Simulation summary

1. Sc₃Zr₂Fe₂ in #12: DFT-r2SCAN TN 484 K, magnetic ordering temperature in the mean-field approximation 666 K, width of the magnon spectrum 231 meV, maximum magnon velocity 62 km s⁻¹
2. Zn₂NiV₃O₈ in #5: r²SCAN+U TN 42 K, magnetic ordering temperature in the mean-field approximation 139 K, paramagnetic Curie–Weiss temperature -21 K, width of the magnon spectrum 82 meV, maximum magnon velocity 3.4 km s⁻¹, smallest spin wave velocity 1.4 km s⁻¹